Y2PdCuAl4 (space group Amm2), substitutional nickel impurity at the copper site, site fraction 1/4; LDA; density of states within about 0.4 eV of the Fermi level 0.380 states/eV per atom
CsRbZn2P2 (space group P-3m1); PBEsol; energy of formation -0.42 eV per atom
CsSn2MoF8 (space group P-1); r²SCAN+U; site moments (Mo) 1.77 μB
Mg6IrBi2 (space group Immm); r²SCAN+rVV10; volume 25.0 Å³ per atom